DFT results

hybrid DFT (HSE06) predicts that CaMgAg (I4mm, no. 107) has a unit-cell volume of 150.0 Å³ and a number of atoms in the cell of 6.

rigid-ion Morse (force field) gives Si₂GeO₆ (C2, no. 5) a cell volume V of 247.3 Å³ and a number of formula units Z of 2.

SevenNet-0+D3(BJ) (machine-learned potential) gives zinc-blende gallium(III) nitride a unit cell volume (Z = 4) of 92.15 Å³ and a volume per atom of 11.52 Å³.

r2SCAN+D3(BJ) gives HfTaSe2Te2 (P2/m) a unit-cell volume (6 atoms) of 156.9 Å³ and a volume per atom of 26.15 Å³.

DFT (r2SCAN) gives LuPd2Al (Fm-3m) a unit cell volume of 273.8 Å³ and a number of atoms in the cell of 16.

BEEF-vdW predicts that MoPt (P4/mmm, no. 123) has a unit cell volume (Z = 1) of 31.11 Å³.

SOGGA11 gives AlPO₄ (aluminium phosphate) (Cmcm, no. 63) a unit-cell volume (Z = 4) of 245.2 Å³.

r2SCAN+rVV10 gives AgAlTe₂ (silver aluminium telluride) (P4₁2₁2, no. 92) a unit cell volume of 506.6 Å³ and a number of atoms in the cell of 16.